Crystal & Space group & Method & Remark & Result \\
\hline
cubic V₃Si & - & PET-OMat-S (machine-learned potential) & - & cell volume V 104.0 Å³; number of atoms in the cell 8; volume per atom 12.99 Å³ \\
MgLaIrSi₂ & I4̄m2 & MACE-MPA-0 (machine-learned potential) & - & volume of the unit cell 188.1 Å³; number of atoms in the cell 10; volume per atom 18.81 Å³ \\
ZrNbRh₆ & Fm3̄m & r2SCAN & - & cell volume V (32 atoms) 473.0 Å³ \\
PtGe & F4̄3m & PBEsol & doubtful & unit-cell volume (Z = 4) 171.1 Å³ \\
Be2C3 & Pnnm & LDA & - & cell volume (Z = 2) 79.04 Å³ \\
Fe3Co3Ni & Fmm2 & EAM (force field) & - & cell volume V 317.8 Å³; number of formula units Z 4; volume per atom 11.35 Å³ \\
hexagonal GeSb₂Te₄ & - & LDA & - & conventional cell volume (hexagonal axes, Z = 3) 625.1 Å³ \\
CO₂ & P6₂22 & SevenNet-l3i5 (machine-learned potential) & - & volume of the conventional unit cell (9 atoms) 75.37 Å³ \\
InSn₇ & I4̄2m & AM05 & - & volume of the unit cell 428.2 Å³; number of atoms in the cell 16 \\
Mg2SnSiO6 & R3 & rigid-ion Morse (force field) & - & unit cell volume (hexagonal axes) 309.5 Å³; number of atoms in the cell 30; volume per atom 10.32 Å³ \\
layered perovskite Rb₂MnF₄ & - & r2SCAN & - & volume of the unit cell (14 atoms) 247.5 Å³; volume per atom 17.68 Å³ \\
SrAuMnAs₂ & I4̄m2 & PBEsol & - & conventional cell volume 210.3 Å³; number of atoms in the cell 10 \\
Sr2TiZrO6 & P4/mcc & SevenNet-l3i5 (machine-learned potential) & - & unit cell volume 267.1 Å³; number of formula units Z 2 \\
h-ScN & - & SevenNet-l3i5+D3(BJ) (machine-learned potential) & - & unit cell volume (Z = 2) 52.77 Å³; volume per atom 13.19 Å³ \\
SrPt₂SnAs & P2₁/m & r2SCAN & - & volume of the unit cell 214.0 Å³; number of atoms in the cell 10; volume per atom 21.40 Å³ \\
Tl₂CuAsO₄ & P2₁/c & r2SCAN+U & - & unit cell volume (Z = 4) 553.6 Å³; volume per atom 17.30 Å³ \\
B2 AuZn & - & PBEsol & - & unit cell volume (Z = 1) 30.63 Å³; volume per atom 15.32 Å³ \\
ScAu₂ & I4/mmm & r2SCAN & - & cell volume V (Z = 2) 109.9 Å³; volume per atom 18.31 Å³ \\
MgZnSi₂O₆ & Pbcn & r2SCAN & - & unit-cell volume 439.6 Å³; number of atoms in the cell 40 \\
AlBrI2 & P-1 & r2SCAN+D3(BJ) & - & unit cell volume (8 atoms) 314.6 Å³; volume per atom 39.32 Å³ \\
Ni₄PdPt₃ & P4/mmm & r2SCAN & - & unit-cell volume (Z = 1) 104.5 Å³ \\
TiMnSb & P4/nmm & PET-OMat-S (machine-learned potential) & - & unit cell volume 104.4 Å³; number of atoms in the cell 6 \\
HgBa2CuO4 & P4/mmm & BLYP & - & cell volume V (8 atoms) 157.3 Å³ \\
BiMg₂VO₆ & Cmcm & r2SCAN & - & volume of the conventional unit cell (40 atoms) 530.4 Å³ \\